According to r2SCAN+rVV10, Ba4Te3 (space group Pm-3m) has a G of 15 GPa and a Young's modulus of 39 GPa.
At the DFT-PBEsol level, Cd4Te3Se (space group P-43m) shows a longitudinal wave velocity of the polycrystalline aggregate of 3.300 km s⁻¹, a v_t (polycrystal) of 1.567 km s⁻¹ and an elastic-constant Debye temperature T_D of 164.1 K.